Simulation summary

triclinic C₂₆H₂₄Br₂CoN₄O₈ (P1̄, No. 2) by r2SCAN+rVV10 -> H–O nearest-neighbor distance 0.97 Å, N–H nearest-neighbor distance 1.02 Å, H–C nearest-neighbor distance 1.08 Å, C–O nearest-neighbor distance 1.25 Å, N–C nearest-neighbor distance 1.33 Å, shortest C–C distance 1.39 Å
Cr5S4 (I4/m) by DFT (r2SCAN) -> Cr–S nearest-neighbor distance 2.41 Å
orthorhombic GaSbSc₂ (Cmcm, No. 63) by DFT (r2SCAN) -> shortest Ga–Ga distance 2.61 Å, Sc–Sb nearest-neighbor distance 2.84 Å
tetragonal AgPd₉Sb₂ (P4/mmm, No. 123) by DFT (r2SCAN) -> Pd–Sb nearest-neighbor distance 2.74 Å, shortest Pd–Pd distance 2.80 Å, Pd–Ag nearest-neighbor distance 2.82 Å